Simulation summary

Compound & Method & Result & expt. \\
\hline
trigonal SnSe$_2$(0001)/monoclinic As$_2$Te$_3$(100) heterointerface & r2SCAN+rVV10 with HSE06 band edges & valence band lineup (SnSe$_2$ measured from As$_2$Te$_3$) -1.02 eV; conduction band lineup (SnSe$_2$ measured from As$_2$Te$_3$) -0.419 eV & - \\
HfO$_2$(011) (Pbca)/hexagonal ZnO(11$\bar{2}$0) heterointerface, lattice match 2 & r2SCAN+rVV10 with HSE06 band edges & valence band lineup (HfO$_2$ measured from ZnO) -0.901 eV; conduction band lineup (HfO$_2$ measured from ZnO) 2.59 eV & the interface of ZnO with HfO2: conduction band offset 2.29 eV (HfO2's edge is the higher) \\
orthorhombic SrSnO$_3$(001)/rhombohedral CaSnO$_3$(10$\bar{1}$4) heterointerface, lattice match 2 & r2SCAN+rVV10 with HSE06 band edges & valence band lineup (SrSnO$_3$ measured from CaSnO$_3$) -0.0165 eV; conduction band lineup (SrSnO$_3$ measured from CaSnO$_3$) -1.25 eV & - \\
rhombohedral ZrCl$_2$(0001)/orthorhombic CdP$_2$(110) heterointerface & r2SCAN+rVV10 with HSE06 band edges & valence band lineup (ZrCl$_2$ measured from CdP$_2$) 0.58 eV; conduction band lineup (ZrCl$_2$ measured from CdP$_2$) -0.17 eV & - \\